orthorhombic BiHgRe2Nb2Ti2 (space group Pmma) by r²SCAN -> unit cell volume 310.7 Å³, number of formula units Z 2
monoclinic KCu3Ni3InP8O28 (space group P2) by r2SCAN+U -> volume of the unit cell (Z = 1) 486.2 Å³, volume per atom 11.05 Å³
β-vanadium pentoxide (space group P21/m) by MACE-MPA-0+D3(BJ) (machine-learned potential) -> unit cell volume 163.5 Å³, number of atoms in the cell 14, volume per atom 11.68 Å³
Y4GeBiTe2 (space group P2/m) by BEEF-vdW -> volume of the unit cell (Z = 1) 236.4 Å³
matlockite-type SrFCl (space group P4/nmm) by GGA-PBE -> conventional cell volume (6 atoms) 122.5 Å³
Al5NPAs3 (space group Cm) by HSE06 -> unit-cell volume 384.6 Å³, number of atoms in the cell 20
rhombohedral GaAlLa2O6 (space group R-3) by SevenNet-0 (machine-learned potential) -> volume of the unit cell (hexagonal axes, 30 atoms) 349.8 Å³, volume per atom 11.66 Å³
tetragonal indium sulfide (space group I41md) by PET-OMat-S (machine-learned potential) -> unit cell volume 636.7 Å³, number of formula units Z 4
tetragonal Ru2HfSi2 (space group I4/mmm) by HSE06 -> volume of the conventional unit cell (10 atoms) 152.0 Å³
tetragonal Al7NiLa2Ge4 (space group P-421m) by r²SCAN -> unit-cell volume 548.2 Å³, number of formula units Z 2, volume per atom 19.58 Å³
orthorhombic Au3La2Sb (space group Fmmm) by r²SCAN -> volume of the conventional unit cell (48 atoms) 1219 Å³
VCuAl (space group P4/nmm) by PET-MAD-S 1.6 (machine-learned potential) -> cell volume (6 atoms) 79.26 Å³
ScAuO (space group P4/nmm) by GGA-PBEsol -> unit cell volume (6 atoms) 89.54 Å³
tetragonal magnesium sulfide (space group P4mm) by r²SCAN -> cell volume (Z = 39) 1427 Å³
CsCl-type LuPd (space group Pm-3m) by GGA-PBE -> cell volume (2 atoms) 40.92 Å³
trigonal WSi3C4 (space group P3m1) by GGA-PBE -> unit-cell volume 89.29 Å³, number of atoms in the cell 8